First-principles data

At the r2SCAN+rVV10 level, BiSn₂Zn (R3m, rhombohedral) shows an energy above the convex hull of 144 meV per atom, a cohesive energy E_c of 2.65 eV atom⁻¹, a density of states at the Fermi energy of 0.37 per eV per atom, a Sommerfeld constant without mass enhancement of 3.52 mJ/(mol K²), a ρ_calc of 7.98 g/cm³ and a formation enthalpy with spin-orbit coupling of 0.143 eV atom⁻¹.